- Ca3MnN3 (P63/m): r2SCAN shifted to the HSE06 gap refractive index at 589 nm (across c) 2.71, refractive index at 589 nm (along c) 2.90
- BaCaPb2Cl8 (Pmmm): r2SCAN+rVV10 shifted to the HSE06 gap refractive index at 589 nm (along a) 1.97, refractive index at 589 nm (along b) 1.98, refractive index at 589 nm (along c) 1.98
- C12H20ClN5 (P-1): r2SCAN+rVV10 shifted to the HSE06 gap refractive index at 589 nm (at 26° from b) 1.56, refractive index at 589 nm (at 39° from c) 1.76, refractive index at 589 nm (at 50° from a) 1.83
- RbBe2MoF8 (R-3): r2SCAN+U shifted to the HSE06 gap refractive index at 589 nm (across c) 1.46, refractive index at 589 nm (along c) 1.47
- AgC3O4N (Pbca): r2SCAN shifted to the HSE06 gap refractive index at 589 nm (along a) 1.83, refractive index at 589 nm (along b) 2.49, refractive index at 589 nm (along c) 2.47
- Ba2TaVS6 (C2/m): r2SCAN shifted to the HSE06 gap refractive index at 589 nm (at 3° from a) 3.14, refractive index at 589 nm (along b) 3.22, refractive index at 589 nm (nearly perpendicular to the ab plane) 3.53
- RbK2InCl6 (R3): r2SCAN+rVV10 shifted to the HSE06 gap refractive index at 589 nm (across c) 1.63, refractive index at 589 nm (along c) 1.62
- Mg4MnN4 (P-1): r2SCAN shifted to the HSE06 gap refractive index at 589 nm (at 31° from b) 2.22, refractive index at 589 nm (at 45° from a) 2.60, refractive index at 589 nm (at 45° from c) 2.83
- SrCa2Se3 (Immm): r2SCAN+rVV10 shifted to the HSE06 gap refractive index at 589 nm (along a) 2.33, refractive index at 589 nm (along b) 2.32, refractive index at 589 nm (along c) 2.33
- NaAg2(HF2)F2 (Fmm2): r2SCAN shifted to the HSE06 gap refractive index at 589 nm (along a) 1.64, refractive index at 589 nm (along b) 1.54, refractive index at 589 nm (along c) 1.61
- Ba2PaSb3 (C2/m): r2SCAN+rVV10 shifted to the HSE06 gap refractive index at 589 nm (at 4° from a) 3.11, refractive index at 589 nm (along b) 3.21, refractive index at 589 nm (nearly perpendicular to the ab plane) 3.29
- KSrFeF6 (P312): r2SCAN+U shifted to the HSE06 gap refractive index at 589 nm (across c) 1.46, refractive index at 589 nm (along c) 1.45
- HgUBr6 (P-1): r2SCAN+U shifted to the HSE06 gap refractive index at 589 nm (perpendicular to the ac plane) 2.07, refractive index at 589 nm (at 49° from a) 2.13, refractive index at 589 nm (at 27° from c) 2.25
- Na7H5O (Cmcm): r2SCAN shifted to the HSE06 gap refractive index at 589 nm (along a) 1.66, refractive index at 589 nm (along b) 1.70, refractive index at 589 nm (along c) 1.71
- Ba2ZnS2F2 (P-4m2): r2SCAN shifted to the HSE06 gap refractive index at 589 nm (across c) 2.15, refractive index at 589 nm (along c) 2.06
- orthorhombic K3SbS4: r2SCAN+rVV10 shifted to the HSE06 gap refractive index at 589 nm (along a) 2.10, refractive index at 589 nm (along b) 2.09, refractive index at 589 nm (along c) 2.10